DFT results

| Crystal | Space group | Case | Method | net spin moment [μ_B/atom] |
|---|---|---|---|---|
| Ru2BeSi | Fm-3m, #225 | - | DFT (r2SCAN) | 0.00 |
| Cr2Co3Ir3 | Pm, #6 | - | DFT (r2SCAN) | 0.18 |
| half-Heusler magnesium silver antimonide | - | - | r²SCAN+rVV10 | 0.00 |
| Tl4HgZn5Te8 | C2, #5 | - | DFT (r2SCAN) | 0.00 |
| CoCuSn4 | C2/c, #15 | - | DFT (r2SCAN) | 0.00 |
| fluorite uranium dioxide | - | - | RPBE | 0.67 |
| TiMnGe | P-62m, #189 | - | revTPSS | 0.00 |
| EuNi2Ga | P63/mmc | - | PBEsol+SOC | 1.70 |
| Co2Pt3Pd2 | C2/m, #12 | magnetic moments reversed on every other (010) plane | vdW-DF-C09 | 0.00 |
| SrMgO2 | Pnma, #62 | - | DFT (r2SCAN) | 0.00 |
| Cu2Cd(BO3)2 | I-42m, #121 | - | r²SCAN+U | 0.00 |
| gadolinium hafnate | C2/m, #12 | - | DFT (r2SCAN) | 0.00 |
| WMoO4 | P-421m, #113 | - | r²SCAN+U | 0.00 |
| Cu2GeSb2S6 | P-42m, #111 | - | optB86b-vdW | 0.00 |
| BaPb3 | R-3m, #166 | - | DFT (r2SCAN) | 0.00 |
| Na2MnTeO6 | R3 | spins alternating (0001) planes | DFT (PBEsol) | 0.00 |